| crystal | space group | theory | compression modulus [GPa] |
|---|---|---|---|
| MoZrSe3Te | No. 156 | rVV10 | 42 |